DFT results

Ni3Ge on a diamond(001) substrate | r2SCAN | specific interface energy γ_i: 3.26 J m⁻²
HfH2 on a diamond(110) substrate | r2SCAN | specific interface energy γ_i: 3.39 J m⁻²
Ti3Rh5 on a H-terminated diamond(110) substrate | r2SCAN | specific interface energy γ_i: 1.27 J m⁻²
V3Ir on a GaN(0001) substrate | r2SCAN | specific interface energy γ_i: 1.75 J m⁻²
MnNi3 on a 4H-SiC(000-1) substrate | r2SCAN | specific interface energy γ_i: 2.06 J m⁻²
Ru on a c-BN(110) substrate | r2SCAN | specific interface energy γ_i: 4.38 J m⁻²
PtGe on ZnS(110) | r2SCAN | specific interface energy γ_i: 0.852 J m⁻²
Cu–Ru bimetal interface | r2SCAN | excess energy per unit interface area: 1.05 J m⁻² | work of separation W_sep: 3.363 J m⁻²
Ru on an InAlAs2(001) substrate | r2SCAN | specific interface energy γ_i: 0.983 J m⁻²
Sb on a Ga2AsP(110) substrate | r2SCAN | specific interface energy γ_i: 0.62 J m⁻²
NbPtSi on 6H-SiC(0001) | r2SCAN | specific interface energy γ_i: 1.90 J m⁻²
PtSi on Si(110), with segregated Ag | r2SCAN | specific interface energy γ_i: 0.80 J m⁻²